Q: What does DFT (r2SCAN) give for Mg2P2Zn (P3m1)?
A: The strongest Raman line is 279 cm-1, the strongest Raman line percent of area is 62, the strongest Raman line efficiency is 2400 ×10⁻⁹ per cm per sr, the total Raman efficiency is 3800 ×10⁻⁹ per cm per sr and the mean electronic permittivity is 9.30.

Q: What does DFT (r2SCAN) give for chalcopyrite ZnSiP2 (I-42d)?
A: The strongest Raman line is 188 cm-1, the strongest Raman line percent of area is 38, the strongest Raman line efficiency is 530 ×10⁻⁹ per cm per sr, the total Raman efficiency is 1400 ×10⁻⁹ per cm per sr and the mean electronic permittivity is 9.49.
In the lab, it shows an electronic permittivity of 9.26 (in the basal plane, 300 K, infrared reflectivity).

Q: What does DFT (r2SCAN) give for S3SeZn4 (R3m)?
A: The strongest Raman line is 265 cm-1, the strongest Raman line percent of area is 29, the strongest Raman line efficiency is 18 ×10⁻⁹ per cm per sr, the total Raman efficiency is 61 ×10⁻⁹ per cm per sr and the mean electronic permittivity is 5.67.

Q: What does DFT (r2SCAN) give for Ba3SrSi8O8N8 (P1)?
A: The strongest Raman line is 399 cm-1, the strongest Raman line percent of area is 18, the strongest Raman line efficiency is 27 ×10⁻⁹ per cm per sr, the total Raman efficiency is 150 ×10⁻⁹ per cm per sr and the mean electronic permittivity is 3.44.